monoclinic NbTiW4CN5 (space group Pm) | hybrid DFT (HSE06) | unit cell volume 120.5 Å³ | number of formula units Z 1 | volume per atom 10.04 Å³
triclinic CdHg3H4Br4 (space group P1) | DFT (PBEsol) | unit cell volume 328.4 Å³ | number of atoms in the cell 12
tetragonal YPt2Ge2 (space group I4/mmm) | hybrid DFT (HSE06) | unit cell volume (Z = 2) 184.3 Å³ | volume per atom 18.43 Å³
cubic rubidium hexaiodostannate | DFT (LDA) | unit cell volume (36 atoms) 1439 Å³ | volume per atom 39.98 Å³
monoclinic Ga4Te2SeS (space group Pm) | MACE-MPA-0 (machine-learned potential) | unit cell volume 231.3 Å³ | number of atoms in the cell 8
rhombohedral RuPt2Al4 (space group R-3m) | DFT (r2SCAN) | unit cell volume (hexagonal axes, Z = 3) 316.6 Å³ | volume per atom 15.08 Å³
monoclinic ordered Mg0.5Cd0.5Se (space group Cm) | DFT (PBEsol) | unit cell volume (16 atoms) 432.6 Å³
Pt2CuAl (space group P4/mmm) | DFT (r2SCAN) | unit cell volume (4 atoms) 55.00 Å³
rhombohedral MnNiS2 (space group R-3m) | MACE-MPA-0 (machine-learned potential) | unit cell volume (hexagonal axes, 12 atoms) 178.2 Å³
RbInBiH (space group P3m1) | optB88-vdW | unit cell volume (4 atoms) 125.8 Å³ | volume per atom 31.45 Å³
cubic AgWO3 (space group Pm-3m) | PET-OMat-S (machine-learned potential) | unit cell volume (5 atoms) 63.53 Å³ | volume per atom 12.71 Å³
Zr2MoIn (space group P4/mmm) | DFT (PBEsol) | unit cell volume 79.24 Å³ | number of formula units Z 1 | volume per atom 19.81 Å³
monoclinic Ba2FeO4 (space group P2_1/c) | DFT (r2SCAN) | unit cell volume (28 atoms) 472.6 Å³ | volume per atom 16.88 Å³
Au2SnGeAs2 (space group P1) | hybrid DFT (HSE06) | unit cell volume 141.7 Å³ | number of atoms in the cell 6
NaS3 (space group Imm2) | DFT (PBEsol) | unit cell volume 179.1 Å³ | number of formula units Z 2 | volume per atom 22.39 Å³
cubic TiVZn4 (space group F-43m) | MACE-MPA-0 (machine-learned potential) (remark: not the ground state) | unit cell volume (Z = 4) 349.5 Å³
HgAs2 (space group P63/mmc) | HSE06+D3 | unit cell volume 151.4 Å³ | number of formula units Z 2
HgZn5Te6 (space group P3m1) | Stillinger-Weber (force field) | unit cell volume (12 atoms) 350.5 Å³
trigonal TaNb2Cr3N6 (space group P31m) | DFT (PBEsol) | unit cell volume 136.7 Å³ | number of formula units Z 1
rock-salt ScS (space group Fm-3m) | DFT (r2SCAN) | unit cell volume 141.4 Å³ | number of formula units Z 4
Pb2ZrTiO6 (space group Pmm2) | DFT (PBEsol) | unit cell volume (10 atoms) 135.8 Å³
cubic AuSb2 (gold diantimonide) (space group Fm-3m) | r2SCAN+D4 | unit cell volume 315.3 Å³ | number of formula units Z 4
orthorhombic Ba2MgCdPt4In2 (space group C222) | hybrid DFT (HSE06) | unit cell volume 476.8 Å³ | number of atoms in the cell 20
monoclinic La2IrZn3 (space group Cm) | DFT (r2SCAN) | unit cell volume 257.8 Å³ | number of atoms in the cell 12
triclinic TaMoW8 (space group P-1) | DFT (PBEsol) | unit cell volume (Z = 1) 158.1 Å³ | volume per atom 15.81 Å³
trigonal NbPt3S3Se5 (space group P3m1) | HSE06+D3(BJ) | unit cell volume (12 atoms) 227.8 Å³
trigonal NbWSi2C4 (space group P3m1) | DFT (PBEsol) | unit cell volume (Z = 1) 93.80 Å³
orthorhombic CePt (space group Cmcm) | r2SCANh | unit cell volume 195.9 Å³ | number of atoms in the cell 8 | volume per atom 24.49 Å³
cubic Cu3AgI4 (space group P-43m) | MACE-MPA-0 (machine-learned potential) | unit cell volume 240.7 Å³ | number of atoms in the cell 8 | volume per atom 30.09 Å³
CuZr (space group Pm-3m) | DFT (PBE) | unit cell volume (2 atoms) 35.03 Å³ | volume per atom 17.51 Å³
monoclinic PtAgCu2 (space group C2/m) | SevenNet-0 (machine-learned potential) | unit cell volume 116.3 Å³ | number of formula units Z 2
tetragonal BaSr2BiI2Br (space group P4/mmm) | DFT (r2SCAN) | unit cell volume 313.0 Å³ | number of formula units Z 1